First-principles data

WC run on hexagonal GaIn (P-6m2, No. 187) finished: cell volume = 44.20 Å³, number of formula units Z = 1
DFT (r2SCAN) run on ZnB2SiO6 (R-3) finished: volume of the conventional unit cell (hexagonal axes) = 246.7 Å³, number of formula units Z = 3, volume per atom = 8.224 Å³
TPSS run on cubic CaKNbO6W (F-43m, No. 216) finished: conventional cell volume = 512.9 Å³, number of formula units Z = 4
hybrid DFT (HSE06) run on hexagonal AcAsHLi (P-6m2, No. 187) finished: cell volume (4 atoms) = 73.12 Å³
DFT (r2SCAN) run on monoclinic Ca2HfO6Ti (P21/c, No. 14) finished: volume of the conventional unit cell (20 atoms) = 238.4 Å³
DFT-PBEsol run on cubic Cs4S4Se (P-43m, No. 215) finished: unit cell volume = 330.8 Å³, number of atoms in the cell = 9, volume per atom = 36.76 Å³
r²SCAN+rVV10 run on orthorhombic NbO6Pb2Sc (Pmm2, No. 25) finished: unit cell volume (Z = 1) = 137.4 Å³, volume per atom = 13.74 Å³
DFT-PBEsol run on trigonal ClCuLuN (P3m1, No. 156) finished: unit cell volume = 66.29 Å³, number of atoms in the cell = 4, volume per atom = 16.57 Å³